Crystal & Symmetry & Functional & G-modulus [GPa] & Young's modulus E [GPa] & Poisson ratio & Density [g/cm³] & Incompressibility K [GPa] & Universal anisotropic index \\
\hline
Ti$_{3}$RhS$_{6}$ & #148 & r²SCAN & 59.4 & 145 & 0.22 & 4.22 & 87.2 & 0.04 \\